First-principles data

At the r2SCAN level, TaTiB₃ (No. 63) shows a bare plasma frequency ωpl of 4.03 eV, a Fermi-surface rms average of vF of 6.51 ×10⁵ m/s, a ρλ of 21.1 ×10⁻¹⁶ Ω m², a ħω_p,min of 3.71 eV, a maximum plasma frequency of 4.43 eV and a ρλ along the most favorable axis of 17.8 ×10⁻¹⁶ Ω m².

According to r2SCAN, GdMnSi (P4/nmm) has a bare plasma frequency ωpl of 1.49 eV, a Fermi-surface rms average of vF of 2.07 ×10⁵ m/s, a ρλ of 50.8 ×10⁻¹⁶ Ω m², a ħω_p,min of 1.42 eV, a maximum plasma frequency of 1.52 eV and a ρλ along the most favorable axis of 49.1 ×10⁻¹⁶ Ω m².

According to r2SCAN, Pd₂Ca₂Ge₃ (No. 63) has a bare plasma frequency ωpl of 3.02 eV, a Fermi-surface rms average of vF of 4.78 ×10⁵ m/s, a ρλ of 27.4 ×10⁻¹⁶ Ω m², a ħω_p,min of 2.07 eV, a maximum plasma frequency of 3.88 eV and a ρλ along the most favorable axis of 17.9 ×10⁻¹⁶ Ω m².

According to r2SCAN, NiTmSi₂ (No. 63) has a bare plasma frequency ωpl of 4.76 eV, a Fermi-surface rms average of vF of 6.53 ×10⁵ m/s, a ρλ of 15.1 ×10⁻¹⁶ Ω m², a ħω_p,min of 3.87 eV, a maximum plasma frequency of 5.17 eV and a ρλ along the most favorable axis of 13.1 ×10⁻¹⁶ Ω m².